Calculations on cubic HfAu4Zn [F-43m] with DFT-PBEsol yield a V/N of 18.1 Å^3/atom. With r²SCAN+U+rVV10, we obtain for trigonal MnPoI6 [P-31m] an energy above the convex hull of 34 meV/atom, a mass density of 5.22 g/cm3 and a formation energy E_f calculated with spin–orbit coupling (SOC) of -0.374 eV per atom. With r²SCAN+rVV10, we obtain for F-43m ZnSe(111)A on P-3m1 AgScSe2(0001) a shortest nearest-neighbor distance across the interface of 2.57 angstrom. Calculations on orthorhombic SrLuCuSe3 [Cmcm] with r²SCAN shifted to the HSE06 gap yield a calculated absorption edge offset above Eg of 0.79 eV, a direct absorption onset at α = 10 μm⁻¹ of 3.73 eV, a direct optical absorption coefficient α at λ = 589 nm of 0.00 per μm and a limiting efficiency of a 0.5-micrometre-thick solar cell based on the direct absorption spectrum of 8.2 %. Calculations on tetragonal Ta4GaB(101) [P4/mcc] (film thickness 9.6 Å) with HSE12 yield a calculated VBM–CBM gap of 0.00 eV. Calculations on triclinic Sr(IO3)2 [P-1] with DFT-r2SCAN yield a mh* at 3° from [1−10] of 3.0 m_0 and a mh* at 6° from [110] of 29 m_0. With DFT-r2SCAN, we obtain for the 189Os Mössbauer spectrum of cubic FrOs2O6 [Fd-3m] an Os Mössbauer isomer shift with respect to the ¹⁸⁹Ir source of -0.33 mm/s. With r²SCAN+rVV10, we obtain for a film of monoclinic Ni3Sn4(100) on hexagonal GaN(10-10) a shortest nearest-neighbor distance across the interface of 1.90 angstrom. Calculations on cubic K3FeF6 [Fm-3m] with r²SCAN + spin-orbit coupling yield a MAE per unit volume of -0.041 MJ/m³ and a MCA energy of -0.044 meV per magnetic atom. With DFT-HSE06, we obtain for Na2PtSe2 [Cmc21] a calculated Eg^dir of 2.40 eV, a calculated electronic band gap Eg with SOC included of 1.82 eV and a calculated min. direct gap (incl. SOC) of 2.28 eV. With r²SCAN+rVV10, we obtain for a film of orthorhombic AlGaN2(010) on fcc Ni(100) (remark: this method missed its lab check) a static εzz of the film (z along the normal) of 8.77. Calculations on monoclinic Y2Ru2Ge [C2/c] with DFT-r2SCAN yield an Y 4d orbital occupancy per atom of 1.9, an Y 4d-band center vs. EF (occupied states) of -2.24 eV, a Ru 4d orbital occupancy per atom of 7.5, a Ru 4d-band center vs. EF (occupied states) of -2.14 eV, a Ge 4s orbital occupancy per atom of 1.4 and a Ge 4s-band center vs. EF (occupied states) of -9.12 eV.